Calculated properties

Co4Ru3Ni [P-4m2] by r2SCAN (remark: doubtful) => volume of the conventional unit cell (8 atoms) 96.39 Å³
CsKNa2S2 [P4mm] by r²SCAN+rVV10 => volume of the conventional unit cell 166.5 Å³, number of atoms in the cell 6, volume per atom 27.75 Å³
LiLuSeTe [P3m1] by r2SCAN => volume of the conventional unit cell 109.2 Å³, number of formula units Z 1
Ag2IrWO6 [P-1] by r2SCAN => volume of the conventional unit cell (80 atoms) 1141 Å³, volume per atom 14.26 Å³
SrCu2SnSb2 [P-3m1] by MS-PBEl => volume of the conventional unit cell 148.3 Å³, number of atoms in the cell 6
FeSnSe2 [P4/nmm] by PBE => volume of the conventional unit cell 210.1 Å³, number of formula units Z 2
Sr2TeCl2 [R-3m] by r²SCAN+rVV10 => volume of the conventional unit cell (hexagonal axes) 503.0 Å³, number of formula units Z 3
Ba3Ag2Ga4 [C2/m] by r2SCAN => volume of the conventional unit cell 520.9 Å³, number of atoms in the cell 18
TiPd5Si [P4/mmm] by r2SCAN => volume of the conventional unit cell 104.5 Å³, number of atoms in the cell 7
Ta3Si [I-4] by PBEsol => volume of the conventional unit cell 530.2 Å³, number of atoms in the cell 32
L12 TiCo3 by PET-OMat-S (machine-learned potential) => volume of the conventional unit cell 45.64 Å³, number of formula units Z 1
MgZrSb [P4/nmm] by PBEsol => volume of the conventional unit cell (6 atoms) 136.2 Å³
HgZn3 [P-6m2] by r2SCAN => volume of the conventional unit cell 69.56 Å³, number of formula units Z 1
W2Al3 [I4/mmm] by PET-OMAD-S (machine-learned potential) => volume of the conventional unit cell 153.0 Å³, number of atoms in the cell 10
Mg2AgGaS4 [I-42m] by r2SCAN => volume of the conventional unit cell 353.7 Å³, number of formula units Z 2
HgZnSeTe [Pmn21] by r2SCAN => volume of the conventional unit cell 228.5 Å³, number of formula units Z 2